First-principles data

Within PBE, TaSi₄C₅ [#160] is found to have a cell volume (hexagonal axes, Z = 3) of 338.3 Å³.

IrCoNi₂Al₄ [#47] was studied in PBEsol, where its cell volume (8 atoms) equals 96.63 Å³.

Within PBEsol, CoNi [#166] is found to have a cell volume (hexagonal axes) of 62.12 Å³ and a number of atoms in the cell of 6.

BaCa [#59] was studied in PBEsol, where its cell volume (4 atoms) equals 191.4 Å³.

Within r2SCAN, CaY7B16 [P6/mmm] is found to have a cell volume (24 atoms) of 291.6 Å³.

GeBiGaSe₄ [#119] was studied in WC, where its cell volume equals 347.6 Å³, its number of formula units Z equals 2 and its volume per atom equals 24.83 Å³.

Within PET-OMat-S (machine-learned potential), ZrNbNiSi2 [C2/m] is found to have a cell volume (Z = 4) of 305.2 Å³.

Within SevenNet-0 (machine-learned potential), CaPdZnGa [#160] is found to have a cell volume (hexagonal axes) of 250.2 Å³ and a number of atoms in the cell of 12.

KTlS₂ [#187] was studied in PET-OMat-S (machine-learned potential), where its cell volume equals 125.2 Å³ and its number of formula units Z equals 1.

Within rigid-ion Morse (force field), BaMgO₂ [#152] is found to have a cell volume (Z = 3) of 208.9 Å³.

Within r2SCAN, Ba₃Pb₂SnS₆ [#5] is found to have a cell volume of 723.8 Å³ and a number of atoms in the cell of 24.

Within r2SCAN+rVV10, V [Im-3m] is found to have a cell volume (2 atoms) of 26.39 Å³ and a volume per atom of 13.20 Å³.